Simulation summary

r2SCAN+rVV10 predicts that rhombohedral C$_{18}$H$_{48}$Si$_4$Sn (R3) has an E above hull of 82 meV/atom, a crystal binding energy relative to isolated atoms of 4.03 eV per atom, a theoretical density of 1.26 g/cm3 and a formation energy per atom including spin-orbit coupling of -0.172 eV per atom. r2SCAN+rVV10 gives monoclinic ZrAgRbSe$_2$S (P2$_1$/m) an E above hull of 0.0 meV/atom, a crystal binding energy relative to isolated atoms of 4.41 eV per atom and a theoretical density of 5.13 g/cm3. r²SCAN gives monoclinic OsNa$_4$N$_3$ (Cc) an E above hull of 12 meV/atom, a crystal binding energy relative to isolated atoms of 3.57 eV per atom, a theoretical density of 4.19 g/cm3 and a formation energy per atom including spin-orbit coupling of -0.219 eV per atom. r²SCAN predicts that tetragonal ZrNaCs$_2$OF$_5$ (I4mm) has an E above hull of 11 meV/atom, a crystal binding energy relative to isolated atoms of 4.91 eV per atom and a theoretical density of 4.56 g/cm3.